DFT results

Within DFT-HSE06, Ba₂CuPaS₅ in Cmc2₁ is found to have a theoretical band gap of 1.42 eV.

Within DFT-HSE06, Ca6Mg3SiSb2N2 in P-3m1 is found to have a theoretical band gap of 0.76 eV.